First-principles data

- Y3Ni4 (Cmcm): DFT-r2SCAN ΔE_hull 24 meV atom⁻¹, cohesive energy per atom 4.77 eV atom⁻¹, density of states at the Fermi level 0.70 per eV per atom, γ_band 11.48 mJ/(mol K²), D_calc 6.56 g/cm3
- FeCu3 (R-3m): DFT-r2SCAN ΔE_hull 87 meV atom⁻¹, cohesive energy per atom 4.00 eV atom⁻¹, density of states at the Fermi level 0.45 per eV per atom, γ_band 4.24 mJ/(mol K²), D_calc 8.80 g/cm3
- PtAg6Au5 (Immm): DFT-r2SCAN ΔE_hull 5 meV atom⁻¹, cohesive energy per atom 3.41 eV atom⁻¹, density of states at the Fermi level 0.23 per eV per atom, γ_band 6.5 mJ/(mol K²), D_calc 14.78 g/cm3, ΔH_f (incl. SOC) -0.070 eV atom⁻¹
- Ba6SbI5 (C2/m): r2SCAN+rVV10 ΔE_hull 0.0 meV atom⁻¹, cohesive energy per atom 3.57 eV atom⁻¹, density of states at the Fermi level 0.53 per eV per atom, γ_band 15.0 mJ/(mol K²), D_calc 5.19 g/cm3, ΔH_f (incl. SOC) -1.609 eV atom⁻¹
- Yb5Ag3 (I4/mcm): DFT-r2SCAN ΔE_hull 3 meV atom⁻¹, cohesive energy per atom 2.63 eV atom⁻¹, density of states at the Fermi level 0.97 per eV per atom, γ_band 18.32 mJ/(mol K²), D_calc 9.07 g/cm3, ΔH_f (incl. SOC) -0.292 eV atom⁻¹; vs measured: density = 8.41 g/cm³ (Cr5B3 type, X-ray density, X-ray diffraction)
- Y4Zn5Ge6 (Cmc21): DFT-r2SCAN ΔE_hull 0.0 meV atom⁻¹, cohesive energy per atom 3.78 eV atom⁻¹, density of states at the Fermi level 0.08 per eV per atom, γ_band 2.9 mJ/(mol K²), D_calc 6.23 g/cm3
- Zr5Ge4 (Pnma): DFT-r2SCAN ΔE_hull 0.0 meV atom⁻¹, cohesive energy per atom 5.81 eV atom⁻¹, density of states at the Fermi level 0.40 per eV per atom, γ_band 8.55 mJ/(mol K²), D_calc 7.11 g/cm3
- MgNi5P3 (Cmcm): DFT-r2SCAN ΔE_hull 61 meV atom⁻¹, cohesive energy per atom 4.43 eV atom⁻¹, density of states at the Fermi level 0.41 per eV per atom, γ_band 8.73 mJ/(mol K²), D_calc 5.98 g/cm3
- CrNi14Si (P4/mmm): DFT-r2SCAN ΔE_hull 32 meV atom⁻¹, cohesive energy per atom 4.66 eV atom⁻¹, density of states at the Fermi level 1.10 per eV per atom, γ_band 41.4 mJ/(mol K²), D_calc 8.80 g/cm3
- MgAgAu14 (P4/mmm): DFT-r2SCAN ΔE_hull 5 meV atom⁻¹, cohesive energy per atom 3.40 eV atom⁻¹, density of states at the Fermi level 0.27 per eV per atom, γ_band 10.4 mJ/(mol K²), D_calc 17.19 g/cm3, ΔH_f (incl. SOC) -0.115 eV atom⁻¹
- Au6Zn5 (Immm): DFT-r2SCAN ΔE_hull 21 meV atom⁻¹, cohesive energy per atom 2.73 eV atom⁻¹, density of states at the Fermi level 0.27 per eV per atom, γ_band 6.9 mJ/(mol K²), D_calc 13.96 g/cm3, ΔH_f (incl. SOC) -0.201 eV atom⁻¹
- YbCu2Ge2 (I4/mmm): DFT-r2SCAN ΔE_hull 0.0 meV atom⁻¹, cohesive energy per atom 3.99 eV atom⁻¹, density of states at the Fermi level 0.48 per eV per atom, γ_band 5.70 mJ/(mol K²), D_calc 8.84 g/cm3, ΔH_f (incl. SOC) -0.486 eV atom⁻¹
- Ca3Cd2Ga (P-3m1): DFT-r2SCAN ΔE_hull 14 meV atom⁻¹, cohesive energy per atom 2.29 eV atom⁻¹, density of states at the Fermi level 0.51 per eV per atom, γ_band 7.14 mJ/(mol K²), D_calc 4.32 g/cm3
- Ti4Mo2Ga3C3 (C2/c): DFT-r2SCAN ΔE_hull 5 meV atom⁻¹, cohesive energy per atom 5.80 eV atom⁻¹, density of states at the Fermi level 0.33 per eV per atom, γ_band 9.2 mJ/(mol K²), D_calc 6.53 g/cm3
- RaEuTe2 (R-3m): r2SCAN+rVV10 ΔE_hull 30 meV atom⁻¹, cohesive energy per atom 4.22 eV atom⁻¹, density of states at the Fermi level 0.14 per eV per atom, γ_band 1.32 mJ/(mol K²), D_calc 6.49 g/cm3, ΔH_f (incl. SOC) -1.946 eV atom⁻¹
- TmIrSn (P-62m): DFT-r2SCAN (remark: 4f levels left out) ΔE_hull 0.0 meV atom⁻¹, density of states at the Fermi level 0.59 per eV per atom, γ_band 4.14 mJ/(mol K²), D_calc 13.01 g/cm3, ΔH_f (incl. SOC) -0.948 eV atom⁻¹
- Hf2Rh5Sb (Pbam): DFT-r2SCAN ΔE_hull 0.0 meV atom⁻¹, cohesive energy per atom 6.23 eV atom⁻¹, density of states at the Fermi level 0.06 per eV per atom, γ_band 1.20 mJ/(mol K²), D_calc 13.02 g/cm3, ΔH_f (incl. SOC) -0.919 eV atom⁻¹
- Cu6Ag (I4/mmm): DFT-r2SCAN ΔE_hull 54 meV atom⁻¹, cohesive energy per atom 3.69 eV atom⁻¹, density of states at the Fermi level 0.28 per eV per atom, γ_band 4.62 mJ/(mol K²), D_calc 9.42 g/cm3
- Zr6ZnIn (P4/mmm): DFT-r2SCAN ΔE_hull 17 meV atom⁻¹, cohesive energy per atom 4.96 eV atom⁻¹, density of states at the Fermi level 0.92 per eV per atom, γ_band 17.36 mJ/(mol K²), D_calc 7.07 g/cm3
- PrPt (Pnma): DFT-r2SCAN (remark: 4f levels left out) ΔE_hull 0.0 meV atom⁻¹, density of states at the Fermi level 0.54 per eV per atom, γ_band 2.52 mJ/(mol K²), D_calc 11.33 g/cm3, ΔH_f (incl. SOC) -1.192 eV atom⁻¹; vs measured: PrPt (Cmcm): formation enthalpy = -206.9 kJ/mol (298 K, high temperature calorimetry)
- Ti5NbSn3 (P63/mcm): DFT-r2SCAN ΔE_hull 26 meV atom⁻¹, cohesive energy per atom 4.76 eV atom⁻¹, density of states at the Fermi level 0.64 per eV per atom, γ_band 13.59 mJ/(mol K²), D_calc 6.93 g/cm3, ΔH_f (incl. SOC) -0.355 eV atom⁻¹
- BiNpF (C2/m): DFT-r2SCAN ΔE_hull 169 meV atom⁻¹, cohesive energy per atom 4.54 eV atom⁻¹, density of states at the Fermi level 0.03 per eV per atom, γ_band 0.24 mJ/(mol K²), D_calc 10.21 g/cm3, ΔH_f (incl. SOC) -1.942 eV atom⁻¹
- KAgF5 (C2/m): DFT-r2SCAN ΔE_hull 4 meV atom⁻¹, cohesive energy per atom 2.84 eV atom⁻¹, density of states at the Fermi level 0.07 per eV per atom, γ_band 1.19 mJ/(mol K²), D_calc 3.90 g/cm3
- KCu4Cl7 (Pmn21): r2SCAN+U+rVV10 ΔE_hull 33 meV atom⁻¹, density of states at the Fermi level 0.15 per eV per atom, γ_band 4.2 mJ/(mol K²), D_calc 3.33 g/cm3